r2SCAN+rVV10 run on orthorhombic vanadium oxytrifluoride [Cmc2₁] finished: hole density of states mass = 26 m_e, effective density of valence states at 300 K = 3.4e+21 per cm³, distance to the next valence band = 0.00 eV
r2SCAN+rVV10 run on orthorhombic ScPoI [Pmmn] finished: hole density of states mass = 1.0 m_e, effective density of valence states at 300 K = 2.6e+19 per cm³, distance to the next valence band = 0.41 eV
r2SCAN+rVV10 run on orthorhombic YInTe₃ (yttrium indium telluride) [Ama2] finished: hole density of states mass = 0.55 m_e, effective density of valence states at 300 K = 1e+19 per cm³, distance to the next valence band = 0.10 eV
r2SCAN+rVV10 run on triclinic PuHCl₄ [P-1] finished: hole density of states mass = 13 m_e, effective density of valence states at 300 K = 1.2e+21 per cm³, distance to the next valence band of its spin = 0.00 eV, distance to the valence top of the other spin = 2.11 eV
r2SCAN+rVV10 run on monoclinic AsP₃ [Pm] finished: hole density of states mass = 1.4 m_e, effective density of valence states at 300 K = 4e+19 per cm³, distance to the next valence band = 1.28 eV
r2SCAN+rVV10 run on monoclinic rhodium(III) bromide [C2/m] finished: hole density of states mass = 2.3 m_e, effective density of valence states at 300 K = 8.5e+19 per cm³, distance to the next valence band = 0.15 eV
r2SCAN+U+rVV10 run on monoclinic AgMoCl₄ (silver molybdenum chloride) [C2/c] finished: hole density of states mass = 6.1 m_e, effective density of valence states at 300 K = 3.8e+20 per cm³, distance to the next valence band of its spin = 0.04 eV
r2SCAN+U run on orthorhombic TlNb₃VCl₁₁ (thallium niobium vanadium chloride) [Pnma] finished: hole density of states mass = 7.5 m_e, effective density of valence states at 300 K = 5.2e+20 per cm³, distance to the next valence band of its spin = 0.00 eV
r2SCAN+rVV10 run on monoclinic Hg₂O(NO₃) [P2₁/c] finished: hole density of states mass = 1.4 m_e, effective density of valence states at 300 K = 4.3e+19 per cm³, distance to the next valence band = 0.25 eV
r2SCAN+rVV10 run on monoclinic gallium(I) bromide [C2/m] finished: hole density of states mass = 0.59 m_e, effective density of valence states at 300 K = 1.1e+19 per cm³, distance to the next valence band = 2.42 eV
r2SCAN+rVV10 run on monoclinic MgGeS₃ [P2₁/c] finished: hole density of states mass = 2.2 m_e, effective density of valence states at 300 K = 8.2e+19 per cm³, distance to the next valence band = 0.18 eV
r2SCAN+rVV10 run on triclinic C₁₀H₂₂O₄SeSn₂ [P-1] finished: hole density of states mass = 17 m_e, effective density of valence states at 300 K = 1.7e+21 per cm³, distance to the next valence band = 0.00 eV
r2SCAN+rVV10 run on Ga2AtBr [C2/m] finished: hole density of states mass = 0.75 m_e, effective density of valence states at 300 K = 1.6e+19 per cm³, distance to the next valence band = 0.38 eV
r2SCAN+rVV10 run on orthorhombic HoSI [Pmmn] finished: hole density of states mass = 1.9 m_e, effective density of valence states at 300 K = 6.6e+19 per cm³, distance to the next valence band = 0.00 eV
r2SCAN+rVV10 run on orthorhombic BaSeS [Cmcm] finished: hole density of states mass = 1.6 m_e, effective density of valence states at 300 K = 5e+19 per cm³, distance to the next valence band = 0.68 eV
r2SCAN+rVV10 run on C8H10Cd2N4O10S [P-1] finished: hole density of states mass = 12 m_e, effective density of valence states at 300 K = 1e+21 per cm³, distance to the next valence band = 0.00 eV